First-principles data

Within r2SCAN+U, CuFeO(PO4) [Pnma] is found to have a formation enthalpy of -1.87 eV/atom.
Cu2Mo2Te5 [P1] was studied in r2SCAN+rVV10, where its formation enthalpy equals -0.21 eV/atom.
Within RPA@r2SCAN, K2NaNF6 [Fm-3m] is found to have a formation enthalpy of -1.60 eV/atom.
La2ScCu2 [P4/mbm] was studied in r²SCAN, where its formation enthalpy equals -0.08 eV/atom.
BGa3N2Sb2 [Pm] was studied in rVV10, where its formation enthalpy equals -0.09 eV/atom.
GaTiZn2 [P4/mmm] (without spin polarization) was studied in r²SCAN, where its formation enthalpy equals -0.37 eV/atom.
AlFe6Ga2 [P-3m1] was studied in r²SCAN, where its formation enthalpy equals -0.08 eV/atom.
AuK4P2Rb [R-3m] was studied in MACE-MPA-0+D3(BJ) (machine-learned potential), where its formation enthalpy equals -0.40 eV/atom.
Cl2PtTe [P-1] was studied in r2SCAN+rVV10, where its formation enthalpy equals -0.64 eV/atom.
Within HSE06, AsSbSnZn [R3m] (remark: doubtful: it includes the strain energy of another functional's geometry) is found to have a formation enthalpy of -0.16 eV/atom.
CeLaNa2O12Ti4 [C2] was studied in r2SCAN+U, where its formation enthalpy equals -3.32 eV/atom.
Within r2SCAN+rVV10, HgO3Ti [R3c] is found to have a formation enthalpy of -2.16 eV/atom.
Ge3Se2TeY6 [C2/m] was studied in r2SCAN+rVV10, where its formation enthalpy equals -1.56 eV/atom.
Within optB88-vdW, AsGeMo [P3_212] is found to have a formation enthalpy of 0.14 eV/atom.
Within GGA-PBEsol, Nb6TaMo4Ti [Immm] is found to have a formation enthalpy of -0.08 eV/atom.
O10Sr4Zr3 [Fmm2] was studied in r²SCAN, where its formation enthalpy equals -3.49 eV/atom.
Al4CuTi5 [P4/mmm] was studied in MS-B86bl (remark: doubtful: it includes the strain energy of another functional's geometry), where its formation enthalpy equals -0.35 eV/atom.
BaFNaSe [P4/nmm] was studied in r2SCAN+rVV10, where its formation enthalpy equals -2.65 eV/atom.
Pt3Si5Sr2 [Ibam] was studied in r²SCAN, where its formation enthalpy equals -0.85 eV/atom.
AsSY2 [R-3m] was studied in r²SCAN, where its formation enthalpy equals -2.07 eV/atom.
Within r2SCAN+U+rVV10, RbNa2MnBr6 [P1] is found to have a formation enthalpy of -1.42 eV/atom.
Fe2B2O5 [P-1] was studied in r2SCANh, where its formation enthalpy equals -2.13 eV/atom.
Zn3Zr4 [I4/mmm] was studied in r²SCAN, where its formation enthalpy equals -0.18 eV/atom.
full-Heusler Fe2GeMn was studied in GGA-PBEsol, where its formation enthalpy equals -0.17 eV/atom.
C5Mo6 [C2/m] was studied in r2SCAN+rVV10, where its formation enthalpy equals -0.01 eV/atom.
Cs4Au2SbP [Amm2] was studied in r2SCAN+rVV10+SOC, where its formation enthalpy equals -0.61 eV/atom.
AgSn2SrZn [I-4m2] was studied in PBEsol+D3(BJ), where its formation enthalpy equals -0.42 eV/atom.
CuS3Zr [P2_1/m] was studied in r²SCAN, where its formation enthalpy equals -1.11 eV/atom.
Within r²SCAN, Ga5MnTi [P4/mmm] is found to have a formation enthalpy of -0.24 eV/atom.
Within r2SCANh, Ag3BiSe4 [C2/m] is found to have a formation enthalpy of -0.18 eV/atom.
Ni2Pt3Y [P6/mmm] was studied in r²SCAN, where its formation enthalpy equals -0.64 eV/atom.
Within r²SCAN, MnIr7 [Fm-3m] is found to have a formation enthalpy of -0.14 eV/atom.